Calculated properties

formula	symmetry	case	method	remark	result	experimental value
Td-MoTe2 contact to monolayer α-In2Se3 (octahedral In down)	-	-	r2SCAN+rVV10 with HSE06 band edges	this method failed a lab check: a barrier's change between two contacts, against spectra	n-type barrier height -0.18 eV; p-type barrier height 1.718 eV	-
ordered Cd0.2Hg0.2Zn0.6S	R3m	-	SG4	-	enthalpy of formation -0.55 eV per atom	-
HfSe2	P-3m1	-	Boltzmann equation in r2SCAN+rVV10	-	relative coherence contribution to the lattice thermal conductivity at 300 K (BTE, r2SCAN) 0.85 %; ratio of κ_L in the most conductive direction to that in the least conductive at 300 K (Boltzmann transport, r²SCAN) 5.25; smallest eigenvalue of the κ_L tensor at 300 K (r2SCAN-BTE) 2.16 W/(m·K); ⟨Γ/ω⟩ (phonon BTE, r2SCAN, 300 K) 2.76 %; BTE-calculated mean phonon thermal conductivity κ_ph at 300 K using the r²SCAN functional 8.29 W/(m·K)	-
SrMgSi	Pnma	electrons	r2SCAN + SOC	The undoped crystal's own electrons and holes change the coefficient by 10 μV/K or more up to 10¹⁸ per cm³ at 300 K, up to 10¹⁹ at 600 K and up to 10²⁰ at 900 K, and the second set's often at heavier doping and lower temperature too. Those values hang on the gap, and on giving electrons and holes the same relaxation time. r2SCAN usually makes a gap too narrow. HSE06 gives these bands a gap of 0.35 eV	S (300 K, doping 1e+18 cm⁻³) -401 μV K⁻¹; S (300 K, doping 1e+19 cm⁻³) -222 μV K⁻¹; S (300 K, doping 1e+20 cm⁻³) -84 μV K⁻¹; S (300 K, doping 1e+21 cm⁻³) -53 μV K⁻¹	-
ordered HfV3Si0.5Ge1.5	C2	-	DFT (PBEsol)	-	density of states N(E) averaged over approximately E_F ± 0.4 eV 0.901 states/eV per atom	-
NaTa11B4Bi2	Pmmm	-	DFT (r2SCAN)	-	enthalpy of formation -0.39 eV per atom	-
Ti6Ga2As	P-62m	-	PBEsol+DMFT	-	maximum dynamically screened moment of a d shell in the paramagnetic state 0.178 μ_B; largest unscreened (instantaneous) d-shell local moment 1.655 μ_B	-
orthorhombic BaCO3	Pnma	-	DFT (r2SCAN)	-	crystal density 4.30 g/cm^3; E_compound − E_competing phases -391 meV/atom; cohesive energy (E_coh) 6.09 eV per atom	density = 4.3 g/cm³ (synthetic)
K3SmGa3B12S12I	P6_322	-	r2SCAN shifted to the HSE06 gap	-	long-wavelength refractive index 2.08; high-frequency dielectric constant ε_∞ 4.31; RI at 589 nm 2.15; optical anisotropy Δn in the long-wavelength limit 0.027; birefringence at 589 nm 0.034; Abbe number 21	-
CaAcSnN3	Pmmn	-	DFT (r2SCAN)	-	computed E_g^dir 0.96 eV; computed E_g (with SOC) 0.95 eV	-
ThSe (100) deposited on MnIr (110)	-	-	r2SCAN+rVV10	-	ideal work of separation 2.65 J m⁻²; shortest interatomic distance across the interface 2.56 Å; contact potential difference (CPD) -2.11 eV	-
Nb3MoSeS7	R3m	-	r2SCAN+rVV10	-	shortest Mo–S bond length 2.43 Å; shortest Nb–S bond length 2.47 Å; shortest Mo–Se bond length 2.54 Å	-
ordered TaW0.5Mo0.5P2	Pmm2	-	MACE-MPA-0 (machine-learned potential)	without LO-TO splitting	maximum zone-center phonon frequency (no LO-TO splitting) 289 1/cm	-
Ti2HgBr4	C2/m	-	DFT (PBEsol)	-	Hill-averaged shear modulus G_H 9.41 GPa; polycrystalline Young's modulus (Hill) 23.38 GPa; Poisson's ratio ν_H in the Hill approximation 0.242; speed of sound (longitudinal, polycrystalline) 2.296 km/s; polycrystalline shear wave velocity 1.340 km/s; θ_D^el 145.9 K	-
omega-phase Ti	-	-	GFN1-xTB (tight binding)	without LO-TO splitting	maximum zone-center phonon frequency (no LO-TO splitting) 281 1/cm	-
TiRh2Zn	P4/mmm	-	DFT (r2SCAN)	-	mean imaginary dielectric constant ε₂ due to interband transitions at wavelengths of 800 to 2500 nm 32	-